{"compound": "Al3Pa", "space_group": "P6_3/mmc", "method": "r²SCAN", "cell volume V (8 atoms) [Å³]": 155.4, "volume per atom [Å³]": 19.42}